Calculated properties

Compound & Symmetry & Functional & Result \\
\hline
BaCu3O4 & Pm-3n & r2SCAN & unit cell volume 200.9 Å³; number of atoms in the cell 16 \\
Co2NiSi6 & Immm & PET-OMAD-S (machine-learned potential) & unit cell volume 226.5 Å³; number of formula units Z 2 \\
Al₂BiBO₆ & #5 & LDA & unit cell volume (20 atoms) 232.5 Å³ \\
tin oxide (SnO₂) & #180 & SevenNet-0 (machine-learned potential) & unit cell volume 210.5 Å³; number of atoms in the cell 9 \\
lanthanum platinum oxide (La₂PtO₄) & #139 & WC & unit cell volume (Z = 2) 205.4 Å³; volume per atom 14.67 Å³ \\
cotunnite HfO₂ & #62 & r2SCAN & unit cell volume 118.9 Å³; number of atoms in the cell 12; volume per atom 9.910 Å³ \\
zeta-Mn₂N & - & r2SCAN & unit cell volume 119.9 Å³; number of formula units Z 4; volume per atom 9.989 Å³ \\
Lu2Ni2O5 & Pbam & PBE+U & unit cell volume (18 atoms) 200.5 Å³ \\
Fe-Pt-Co compound Fe₂Pt₃Co₇ & #12 & r2SCAN & unit cell volume (Z = 2) 296.7 Å³; volume per atom 12.36 Å³ \\
potassium lithium nickel oxide (KLiNi₂O₄) & #12 & r2SCAN & unit cell volume 159.0 Å³; number of formula units Z 2 \\
Rb2MgH4 & I4/mmm & LDA & unit cell volume 223.4 Å³; number of atoms in the cell 14 \\
calcium palladium germanide (Ca₂PdGe₂) & #12 & r2SCAN & unit cell volume 436.0 Å³; number of atoms in the cell 20; volume per atom 21.80 Å³ \\
molybdenum carbide (MoC) & #71 & r2SCAN & unit cell volume 665.0 Å³; number of atoms in the cell 64 \\
La-Co-Ga compound LaCo₂Ga₅ & #71 & SevenNet-l3i5 (machine-learned potential) & unit cell volume (16 atoms) 273.2 Å³ \\
BeS & Fm-3m & rVV10 & unit cell volume 101.8 Å³; number of atoms in the cell 8 \\
Tl2SnSe3 & P-1 & PBEsol & unit cell volume 352.2 Å³; number of formula units Z 2 \\
Ba2LaLuAl2O8 & P21 & r2SCAN & unit cell volume (28 atoms) 398.2 Å³ \\
cubic perovskite CrSrO₃ & - & PBEsol & unit cell volume 54.05 Å³; number of atoms in the cell 5 \\
CdPb3Se4 & Pm-3m & HSE06 & unit cell volume (8 atoms) 223.0 Å³ \\
NbMoW4CN5 & Pm & r2SCAN & unit cell volume (12 atoms) 123.7 Å³ \\
calcium neodymium telluride (CaNd₃Te₄) & #221 & r2SCAN & unit cell volume 257.3 Å³; number of formula units Z 1 \\
HfTaSi & P4/nmm & TM & unit cell volume (Z = 2) 104.9 Å³ \\
RhCu2Al2 & P3m1 & AM05 & unit cell volume (Z = 1) 71.00 Å³ \\
yttrium cobalt sulfide (Y₇Co₂S₂) & #44 & r2SCAN & unit cell volume (Z = 2) 525.8 Å³ \\
iridium bismuth sulfide (IrBiS) & #198 & HSE06 & unit cell volume 232.5 Å³; number of formula units Z 4; volume per atom 19.38 Å³ \\
sodium cobalt oxide (Na₂CoO₂) & #166 & SevenNet-0 (machine-learned potential) & unit cell volume (hexagonal axes, Z = 3) 260.5 Å³; volume per atom 17.37 Å³ \\
tin hydride (SnH₄) & #139 & rev-vdW-DF2 & unit cell volume 90.90 Å³; number of formula units Z 2 \\
Nb-Ru-Ir compound Nb₃Ru₄Ir & #139 & SevenNet-0 (machine-learned potential) & unit cell volume (16 atoms) 249.0 Å³ \\
rhodochrosite (MnCO₃) & - & r2SCAN & unit cell volume (hexagonal axes, 30 atoms) 306.3 Å³ \\
zinc-blende Si₀.₅Ge₀.₅ & #216 & PET-OMAD-S (machine-learned potential) & unit cell volume (8 atoms) 169.7 Å³ \\
barium palladium oxide (BaPdO₃) & #12 & r²SCAN+D3(BJ) & unit cell volume (Z = 4) 294.3 Å³ \\
IrAl3 & Pm-3n & r2SCAN & unit cell volume (Z = 2) 115.1 Å³ \\